Computed values

Within HSE, Gd3YO4F4 [Cm] is found to have a unit cell volume of 328.5 Å³ and a number of atoms in the cell of 24.
Within rVV10, C18H14N2O2Te2 [P21/c] is found to have a unit cell volume (76 atoms) of 805.4 Å³.
Within r²SCAN, nickel titanium sulfide (NiTi2S4) [Cm] is found to have a unit cell volume (14 atoms) of 239.4 Å³.
delta1-molybdenum mononitride was studied in revTPSS, where its unit cell volume (Z = 1) equals 20.24 Å³.